First-principles data

| Compound | Space group | System | Functional | Remark | Result |
|---|---|---|---|---|---|
| AgPS3 | C2/m | - | r²SCAN+rVV10 | - | bulk modulus B_0 27 GPa |
| Mg7Sn | P-6m2 | - | r²SCAN | - | energy width ΔE of the hyperbolic window 0.00 eV; mean imaginary dielectric constant ε₂ due to interband transitions at wavelengths of 800 to 2500 nm 75 |
| Y4SiSe3 | I4/mmm | - | r²SCAN | - | elastic modulus c11 199 GPa; elastic modulus c12 23.7 GPa; elastic modulus c13 23.2 GPa; elastic modulus c33 173 GPa; elastic modulus c44 35.2 GPa; elastic modulus c66 37.8 GPa |
| monoclinic AlNbO4 | - | Tb dopant on a Nb site (TbNb) | r²SCAN with HSE06 band edges | further charges may be stable | number of unpaired electrons outside 4f shells in charge state 0 0.00; number of unpaired electrons outside 4f shells in charge state -1 1; number of unpaired electrons outside 4f shells in charge state -2 0.00 |